First-principles data

Task: estimate the r²SCAN+rVV10 result for Ni(001) on NbN(001) (rock salt structure).
Answer: reversible work per unit area to separate the interface into two free surfaces 3.01 J m-2, min(W_sep, 2γ_metal) 3.01 J m-2, contact angle 88.0 deg and interface spacing 2.01 angstrom

Task: estimate the r²SCAN+rVV10 result for Cu2SiSe3(010) covered by CaF2(110).
Answer: work per unit area to separate the interface into two free surfaces 0.817 J m-2, shortest interfacial contact distance 1.69 angstrom and interface dipole potential step ΔV -2.55 eV

Q: What does r²SCAN+rVV10 give for a stack of two Ni(OH)2 monolayers?
A: The energy per unit area required to separate the layers is 0.632 J m-2, the interlayer shear force constant per unit area is 87.6 GPa/nm and the vertical distance between the layers' facing surface atoms is 0.528 angstrom.

Task: estimate the r²SCAN+rVV10 result for BaS3(100) covered by CaIn2P2(0001), coincidence cell 2.
Answer: work per unit area to separate the interface into two free surfaces 1.46 J m-2, shortest interfacial contact distance 2.45 angstrom and interface dipole potential step ΔV 0.695 eV

Q: What does r²SCAN+rVV10 give for AgCd2GaS4(100) covered by hexagonal C(0001) (remark: this method failed a lab check: work of separation)?
A: The work per unit area to separate the interface into two free surfaces is 0.24 J m-2.

Q: What does r²SCAN+rVV10 give for C2 Ni5Ge3(100) on Pm-3m ZrRu(100)?
A: The work per unit area to separate the interface into two free surfaces is 4.43 J m-2, the shortest interfacial contact distance is 2.53 angstrom and the Φ(Ni5Ge3) − Φ(ZrRu) is 0.63 eV.

Q: What does r²SCAN+rVV10 give for BaBr2(001) covered by MoSe2(0001)?
A: The work per unit area to separate the interface into two free surfaces is 0.276 J m-2, the shortest interfacial contact distance is 3.42 angstrom and the interface dipole potential step ΔV is -0.145 eV.

Q: What does r²SCAN+rVV10 give for cubic La(111) covered by Al(111)?
A: The work per unit area to separate the interface into two free surfaces is 2.21 J m-2, the shortest interfacial contact distance is 2.91 angstrom and the Φ(Al) − Φ(La) is 0.716 eV.

Q: What does r²SCAN+rVV10 give for Sc2O3(110) covered by ScSi(111) (remark: this method failed a lab check: work of separation)?
A: The work per unit area to separate the interface into two free surfaces is 1.30 J m-2.

Task: estimate the r²SCAN+rVV10 result for Ti5Al2C3(0001) covered by Fe3O4(111).
Answer: work per unit area to separate the interface into two free surfaces 4.47 J m-2, shortest interfacial contact distance 1.89 angstrom and Φ(Fe3O4) − Φ(Ti5Al2C3) 0.79 eV

Task: estimate the r²SCAN+rVV10 result for CaMg2Sb2(0001) covered by SrMg2Sb2(0001), coincidence cell 2.
Answer: work per unit area to separate the interface into two free surfaces 1.34 J m-2, shortest interfacial contact distance 2.89 angstrom and interface dipole potential step ΔV -0.0548 eV

Q: What does r²SCAN+rVV10 give for Ta4AlC3(0001) covered by Hf5Si3(10-10)?
A: The work per unit area to separate the interface into two free surfaces is 4.37 J m-2, the shortest interfacial contact distance is 2.63 angstrom and the Φ(Hf5Si3) − Φ(Ta4AlC3) is -0.360 eV.

Q: What does r²SCAN+rVV10 give for hexagonal MoS2(0001) covered by SrBi2Ta2O9(110)?
A: The work per unit area to separate the interface into two free surfaces is 0.326 J m-2, the shortest interfacial contact distance is 2.79 angstrom and the interface dipole potential step ΔV is 0.160 eV.

Task: estimate the r²SCAN+rVV10 result for P42/m PdS(001) on Pm-3m PbTiO3(100).
Answer: work per unit area to separate the interface into two free surfaces 0.99 J m-2, shortest interfacial contact distance 2.08 angstrom and interface dipole potential step ΔV 0.89 eV

Q: What does r²SCAN+rVV10 give for P63/mmc Ru(0001) on P6/mmm YSi2(11-20)?
A: The work per unit area to separate the interface into two free surfaces is 3.60 J m-2, the shortest interfacial contact distance is 2.38 angstrom and the Φ(Ru) − Φ(YSi2) is 1.36 eV.

Task: estimate the r²SCAN+rVV10 result for Cmcm ZrGe2(001) on C2/c CaGa4O7(110) (remark: this method failed a lab check: work of separation).
Answer: work per unit area to separate the interface into two free surfaces 1.58 J m-2

Q: What does r²SCAN+rVV10 give for Cu2GeS3(010) covered by NbRh3(110) (remark: this method failed a lab check: work of separation)?
A: The work per unit area to separate the interface into two free surfaces is 3.28 J m-2.

Q: What does r²SCAN+rVV10 give for I41/a BaAu2O4(100) on P63mc GaN(10-10)?
A: The work per unit area to separate the interface into two free surfaces is 1.99 J m-2, the shortest interfacial contact distance is 1.48 angstrom and the interface dipole potential step ΔV is 0.199 eV.

Q: What does r²SCAN+rVV10 give for PtCoO2(01-12) covered by LaS(100)?
A: The work per unit area to separate the interface into two free surfaces is 2.17 J m-2, the shortest interfacial contact distance is 2.27 angstrom and the Φ(LaS) − Φ(PtCoO2) is -3.04 eV.

Task: estimate the r²SCAN+rVV10 result for CaSe(100) covered by La4O4Se3(100).
Answer: work per unit area to separate the interface into two free surfaces 0.717 J m-2, shortest interfacial contact distance 2.38 angstrom and interface dipole potential step ΔV -0.463 eV

Task: estimate the r²SCAN+rVV10 result for Co2Si(001) covered by Re(0001).
Answer: work per unit area to separate the interface into two free surfaces 4.98 J m-2, shortest interfacial contact distance 2.41 angstrom and Φ(Re) − Φ(Co2Si) 0.311 eV

Q: What does r²SCAN+rVV10 give for P63/mmc ZrNi3(0001) on Fm-3m Mg2Sn(111) (remark: this method failed a lab check: work of separation)?
A: The work per unit area to separate the interface into two free surfaces is 1.99 J m-2.

Task: estimate the r²SCAN+rVV10 result for cubic ZnS(100) covered by NbIr3(100), coincidence cell 2 (remark: this method failed a lab check: work of separation).
Answer: work per unit area to separate the interface into two free surfaces 2.98 J m-2

Q: What does r²SCAN+rVV10 give for Ge(111) covered by K2O(111)?
A: The work per unit area to separate the interface into two free surfaces is 0.439 J m-2, the shortest interfacial contact distance is 3.34 angstrom and the interface dipole potential step ΔV is -2.64 eV.

Q: What does r²SCAN+rVV10 give for Si(100) covered by InGa3N4(010) [wurtzite (11-20)]?
A: The work per unit area to separate the interface into two free surfaces is 2.42 J m-2, the shortest interfacial contact distance is 1.77 angstrom and the interface dipole potential step ΔV is -0.87 eV.

Q: What does r²SCAN+rVV10 give for GdScO3(100) covered by VIr3(110) (remark: this method failed a lab check: work of separation)?
A: The work per unit area to separate the interface into two free surfaces is 2.59 J m-2.

Task: estimate the r²SCAN+rVV10 result for LiRhO2(0001) covered by NbSe2(0001) (remark: this method failed a lab check: work of separation).
Answer: work per unit area to separate the interface into two free surfaces 0.756 J m-2

Q: What does r²SCAN+rVV10 give for LaAsTe(001) covered by Zr5Al3C(10-10) (remark: this method failed a lab check: work of separation)?
A: The work per unit area to separate the interface into two free surfaces is 1.62 J m-2.

Task: estimate the r²SCAN+rVV10 result for TiSb2(110) covered by WN(0001), coincidence cell 2.
Answer: work per unit area to separate the interface into two free surfaces 3.87 J m-2, shortest interfacial contact distance 2.72 angstrom and Φ(WN) − Φ(TiSb2) 0.596 eV

Task: estimate the r²SCAN+rVV10 result for NiGe(011) with a Mo(110) overlayer (remark: this method failed its lab check).
Answer: reversible work per unit area to separate the interface into two free surfaces 3.42 J m-2, min(W_sep, 2γ_metal) 3.42 J m-2 and contact angle 89 deg

Q: What does r²SCAN+rVV10 give for SrAu2O4(110) covered by MnO2(101)?
A: The work per unit area to separate the interface into two free surfaces is 2.12 J m-2, the shortest interfacial contact distance is 1.85 angstrom and the interface dipole potential step ΔV is 1.37 eV.

Q: What does r²SCAN+rVV10 give for InN(10-10) covered by Ti(10-11) (remark: this method failed a lab check: work of separation)?
A: The work per unit area to separate the interface into two free surfaces is 4.66 J m-2.